First-principles data

CsNa$_2$YAl$_2$V$_8$Si$_{14}$O$_{46}$ [P1] by r2SCAN+U+rVV10 → unit-cell volume 1282 Å³, number of formula units Z 1, volume per atom 17.33 Å³
Cu2CdGeSe3S [Cm] by DFT-r2SCAN → unit-cell volume 355.8 Å³, number of atoms in the cell 16, volume per atom 22.24 Å³
CoPt$_3$Al$_4$ [R3] by DFT-HSE06 → unit-cell volume (hexagonal axes, Z = 3) 332.6 Å³, volume per atom 13.86 Å³
RbRh$_3$Pb$_2$ [P6/mmm] by DFT-r2SCAN → unit-cell volume (6 atoms) 133.3 Å³, volume per atom 22.22 Å³